Simulation summary

We ran r2SCAN+SOC on CB electrons in La$_2$Zr$_2$O$_7$ (space group Cmc2$_1$, No. 36) and found that its thermopower at 600 K for a doping level of 1e+18 cm⁻³ is -651 μV K⁻¹, its thermopower at 600 K for a doping level of 1e+19 cm⁻³ is -453 μV K⁻¹, its thermopower at 600 K for a doping level of 1e+20 cm⁻³ is -256 μV K⁻¹ and its thermopower at 600 K for a doping level of 1e+21 cm⁻³ is -68 μV K⁻¹.

We ran r2SCAN+U on BaDy$_2$NiO$_5$ (space group Immm, No. 71) (remark: 4f levels left out) and found that its energy above hull (E$_{hull}$) is 5 meV atom⁻¹, its volumetric mass density is 8.12 g/cm^3 and its μ$_{net}$ without 4f moments is 0.00 μB per formula unit.

We ran r2SCAN with HSE06 band edges on F on O's site in Mg3ZnO4 (space group P-43m) (in the growth that favours it most) (remark: further charges may be stable) and found that its formation energy with the Fermi level at midgap is -0.25 eV.

We ran PET-MAD-S 1.6+D3(BJ) (machine-learned potential) on Pt$_3$PdS$_8$ (space group R$\bar{3}$m, No. 166) and found that its shear modulus (VRH average) is 27.26 GPa, its polycrystalline Young's modulus (Hill) is 70.89 GPa, its elastic constant C$_{11}$ is 145.3 GPa, its elastic constant C$_{12}$ is 56.01 GPa, its elastic constant C$_{13}$ is 23.47 GPa and its elastic constant C$_{33}$ is 75.98 GPa.

We ran r²SCAN on the PrRhGe$_3$(101) surface (space group I4mm, No. 107) (outermost layer Pr, subsurface Ge and, on the other side, outermost layer Ge, subsurface Ge and Rh) and found that its surface energy γ̄ (mean of top and bottom surfaces) is 1.15 J m⁻² and its directionally averaged mean tensile surface stress f is 1.5 N/m.

When Cu$_3$AsSe$_4$ (space group P$\bar{4}$3m, No. 215) (at 1.5 GPa) is calculated with PET-OMat-S (machine-learned potential) (remark: without LO-TO splitting), the ω$_{max}$(Γ) is 210 cm^-1.

When Sc$_4$Ag$_3$Al (space group P4/mmm, No. 123) is calculated with r²SCAN, the density of states at the Fermi level is 0.66 per eV per atom.

When Ca2InOsO6 (space group P21/c) (at 300 K) is calculated with r²SCAN, the 50% quantile of the κ$_L$-weighted phonon frequency distribution for a 100 nm grain size is 79 cm^-1 and the 90% quantile of the κ$_L$-weighted phonon frequency distribution for a 100 nm grain size is 251 cm^-1.